* C₃H₅BrCuN₃S (space group P2₁/c, No. 14): r²SCAN+rVV10 volume of the unit cell 683.2 Å³, number of atoms in the cell 56
* Pt₂PTe₃ (space group P-3m1, No. 164): MACE-MPA-0 (machine-learned potential) volume of the unit cell (Z = 2) 304.6 Å³
* gallium arsenate (space group C222₁, No. 20): r²SCAN+D3(BJ)-ATM cell volume (Z = 4) 344.7 Å³, volume per atom 14.36 Å³
* NbPt₂ (space group Fd-3m, No. 227): PBEsol cell volume 389.1 Å³, number of atoms in the cell 24
* CsTlAl₂O₄ (space group C2, No. 5): r²SCAN unit cell volume (Z = 4) 530.6 Å³
* ScGaN₂ (space group P-3m1, No. 164): PBEsol cell volume V 123.8 Å³, number of formula units Z 3
* K₆Tl₃Cl₁₄ (space group P3, No. 143): r²SCAN+rVV10 volume of the unit cell 675.1 Å³, number of atoms in the cell 23
* ordered NaAgBr₁.₅I₀.₅ (space group P4/mmm, No. 123): PET-OMAD-S (machine-learned potential) unit-cell volume (8 atoms) 203.4 Å³
* BaSrCu (space group I4mm, No. 107): HSE06 conventional cell volume 235.7 Å³, number of atoms in the cell 6
* LiSbSe₂ (space group Fdd2, No. 43): HSE06 volume of the conventional unit cell (32 atoms) 756.5 Å³
* Ba₂Ta₂O₇ (space group Imma, No. 74): HSE06 unit-cell volume (Z = 4) 649.1 Å³
* SrRhSi (space group P4/nmm, No. 129): r²SCAN+rVV10 unit cell volume (6 atoms) 145.6 Å³
* Y₃ZnGa₁₂ (space group P4/mmm, No. 123): r²SCAN cell volume (Z = 1) 298.4 Å³
* SrTl₂P₂ (space group C2/m, No. 12): PBEsol (remark: doubtful: it relaxed to a cell whose proportions differ from the given one's by over 8%) volume of the unit cell (10 atoms) 270.9 Å³
* AlGaS₂ (space group Cm, No. 8): HSE06+D3 unit cell volume 531.4 Å³, number of formula units Z 6
* titanium diselenide (space group Fd-3m, No. 227): GFN1-xTB (tight binding) cell volume V (48 atoms) 1000 Å³, volume per atom 20.84 Å³